Computed values

Task: estimate the r2SCAN result for rhombohedral Rb₂Cs₂HgP₂ (R3̄m, #166).
Answer: conventional cell volume (hexagonal axes) 899.3 Å³ and number of atoms in the cell 21

Task: estimate the PET-OMat-S+D3(BJ) (machine-learned potential) result for Mg2HgZnSe4 (I-42m).
Answer: conventional cell volume (16 atoms) 413.4 Å³

Q: What does PBEsol give for monoclinic ZrTiSi₂ (P2₁/m, #11)?
A: The conventional cell volume is 127.9 Å³, the number of formula units Z is 2 and the volume per atom is 15.99 Å³.

Q: What does PBE give for rhombohedral KSbO₂ (R3̄m, #166)?
A: The conventional cell volume (hexagonal axes, Z = 3) is 204.7 Å³.

Q: What does r2SCAN give for monoclinic barium thiocyanate (Ba(SCN)₂) (C2/c, #15)?
A: The conventional cell volume is 611.8 Å³, the number of atoms in the cell is 28 and the volume per atom is 21.85 Å³.

Q: What does BEEF-vdW give for trigonal PbAu₂ZnGa (P3m1, #156)?
A: The conventional cell volume (Z = 1) is 119.3 Å³.

Task: estimate the MACE-MPA-0 (machine-learned potential) result for cubic Ni₁₂ZnGe₃ (Im3̄m, #229).
Answer: conventional cell volume 364.8 Å³ and number of formula units Z 2

Task: estimate the r²SCANh result for monoclinic Ag₃Al₂Te₄I (Cm, #8).
Answer: conventional cell volume (Z = 2) 638.2 Å³ and volume per atom 31.91 Å³

Q: What does SevenNet-0 (machine-learned potential) give for Co5Al3 (Cmmm)?
A: The conventional cell volume is 184.4 Å³ and the number of formula units Z is 2.

Task: estimate the SevenNet-0 (machine-learned potential) result for monoclinic Ag₂HgSiOSe₃ (Cm, #8).
Answer: conventional cell volume 391.0 Å³, number of atoms in the cell 16 and volume per atom 24.44 Å³

Task: estimate the rVV10 result for triclinic C₆H₈Cl₄Hg₂N₂ (P1̄, #2).
Answer: conventional cell volume 304.1 Å³ and number of formula units Z 1

Task: estimate the TM result for trigonal CoIr₂Si₆ (P3̄m1, #164).
Answer: conventional cell volume (Z = 1) 127.9 Å³ and volume per atom 14.22 Å³

Q: What does r2SCAN give for orthorhombic Ag₂GaAlO₄ (Pnnm, #58)?
A: The conventional cell volume is 183.8 Å³ and the number of formula units Z is 2.

Q: What does vdW-DF3-opt2 give for sphalerite zinc selenide?
A: The conventional cell volume (8 atoms) is 182.5 Å³.

Q: What does MACE-MPA-0 (machine-learned potential) give for rhombohedral CdSnPAs (R3m, #160)?
A: The conventional cell volume (hexagonal axes) is 335.2 Å³, the number of formula units Z is 3 and the volume per atom is 27.94 Å³.

Task: estimate the r²SCAN+rVV10 result for orthorhombic CaLaCo₂Si₄ (Amm2, #38).
Answer: conventional cell volume 274.7 Å³ and number of formula units Z 2